Calculated properties

[r2SCAN+rVV10] Mg₂Zn₂HfSnO₈ (#12): cell volume = 320.6 Å³, number of formula units Z = 2, volume per atom = 11.45 Å³
[DFT-r2SCAN] tetragonal CaTiO3 (I4/mcm): cell volume = 223.6 Å³, number of formula units Z = 4
[DFT-PBEsol] Ra₂LaRuO₆ (#225) (remark: not the ground state): cell volume = 632.7 Å³, number of formula units Z = 4, volume per atom = 15.82 Å³
[DFT-PBEsol] TiNi₃ (#69) (remark: doubtful: it relaxed to a cell whose proportions differ from the given one's by over 8%): cell volume (16 atoms) = 181.2 Å³